Computed values

ScNb4Mn5 (P4/mmm); DFT-r2SCAN; Re εr at 633 nm wavelength: 3.6; ε″(633 nm): 30
YRhP (P-6m2); DFT-r2SCAN; Re εr at 633 nm wavelength: -6.0; ε″(633 nm): 14
Ca2LaSe3 (Immm); r2SCAN+rVV10; Re εr at 633 nm wavelength: 2.1; ε″(633 nm): 1.6
Sc2Pd9In (P4/mmm); DFT-r2SCAN; Re εr at 633 nm wavelength: 12; ε″(633 nm): 26
Sr2Ru3B5 (C2); DFT-r2SCAN; Re εr at 633 nm wavelength: 7.8; ε″(633 nm): 12
Sr2IrIn6 (P-3m1); DFT-r2SCAN; Re εr at 633 nm wavelength: -11; ε″(633 nm): 18
Ca5Pt2Sb (I4/mcm); DFT-r2SCAN; Re εr at 633 nm wavelength: 3.2; ε″(633 nm): 9.2
ordered Ba0.5Sr0.5Cu (P-6m2); r2SCAN+rVV10; Re εr at 633 nm wavelength: -9.6; ε″(633 nm): 7.5
GeP (R-3m); r2SCAN+rVV10; Re εr at 633 nm wavelength: 16; ε″(633 nm): 1.8
Au4Ga3Sn (Pmm2); DFT-r2SCAN; Re εr at 633 nm wavelength: -26; ε″(633 nm): 25
Cu2Zn5 (C2/c); DFT-r2SCAN; Re εr at 633 nm wavelength: -1.4; ε″(633 nm): 10
La4SbTeS2 (Imma); r2SCAN+rVV10; Re εr at 633 nm wavelength: 3.3; ε″(633 nm): 3.9